Calculated properties

Formula	Space group	Method	Result
Bi2O2(TeO3)	Aem2	r2SCAN+rVV10	cell volume V 1043 Å³; number of atoms in the cell 64
Sb₄Te₂S	R-3m	r2SCAN+rVV10	cell volume V (hexagonal axes, Z = 3) 641.3 Å³
BaCuMnS₃	Cmcm	DFT (r2SCAN)	cell volume V 494.6 Å³; number of atoms in the cell 24; volume per atom 20.61 Å³
tetragonal zirconium oxysulfide	P4/nmm	HSE06+D3	cell volume V 80.55 Å³; number of atoms in the cell 6
CuAg₃Si₂S₂Se₄	P1	DFT (r2SCAN)	cell volume V (12 atoms) 267.4 Å³; volume per atom 22.28 Å³
Li₃La₃SnSi₂	P-62m	DFT (r2SCAN)	cell volume V (Z = 1) 222.0 Å³
Mg₄CdBeS₃Te₃	Cm	WC	cell volume V 616.3 Å³; number of atoms in the cell 24
KLaV₂O₆	C2	r2SCAN+U	cell volume V 229.0 Å³; number of atoms in the cell 20